First-principles data

- CsNaO (space group R-3m, #166), ion: Na, by: vacancy, directions: 1: a search for hops corrected in HSE06 (with a learned potential, which alone relaxed some or all structures) migration barrier for Na by vacancies along the easiest path, by HSE06 0.14 eV